{"formula": "C6H14Cl4CoP2", "sg": "P21/c", "xc": "rVV10", "remark": "another spin order may be lower", "total magnetic moment per formula unit [μB]": 3.00}
{"formula": "Cd4AlPTe4", "sg": "I-4", "xc": "r2SCAN+rVV10", "total magnetic moment per formula unit [μB]": 0.00}
{"formula": "V3Ni5Sb5", "sg": "C2", "xc": "r2SCAN", "total magnetic moment per formula unit [μB]": 0.00}
{"formula": "Sm2O2Se", "sg": "P-3m1", "xc": "HSE06+D3", "remark": "4f moments left out", "total magnetic moment per formula unit [μB]": 0.00}
{"formula": "Y8Mg", "sg": "Fmmm", "xc": "r2SCAN", "total magnetic moment per formula unit [μB]": 0.01}
{"formula": "GdPd2Ge2", "sg": "Fmmm", "xc": "PBEsol", "remark": "another spin order may be lower", "total magnetic moment per formula unit [μB]": 7.07}
{"formula": "zinc orthogermanate", "sg": "Pbam", "xc": "r2SCAN", "total magnetic moment per formula unit [μB]": 0.00}
{"formula": "TaNbMnNi5", "sg": "P21/m", "xc": "PBE", "remark": "another spin order may be lower", "total magnetic moment per formula unit [μB]": 2.62}